{"formula": "rhombohedral Mo2Ta2Nb3", "sg": "R-3m", "xc": "r²SCAN", "average volume per atom [Å³/atom]": 17}
{"formula": "diamond-cubic carbon", "case": "diffusion of interstitial hafnium, charge state 0", "xc": "HSE", "remark": "In earlier runs, with the minimum in another orientation, r2SCAN's value in the smaller cell differed from the larger cell's by 0.27 eV", "migration barrier in all three dimensions [eV]": 3.27}
{"formula": "Sr3Ca2Ga2", "sg": "C2/m", "xc": "r²SCAN", "minimum Ca–Ga interatomic distance [angstrom]": 3.07, "minimum Sr–Ga interatomic distance [angstrom]": 3.33}
{"formula": "monoclinic V2FeCuO7", "sg": "C2", "xc": "r2SCAN+U", "ΔE_hull [meV atom⁻¹]": 12, "ρ_calc [g/cm3]": 4.18}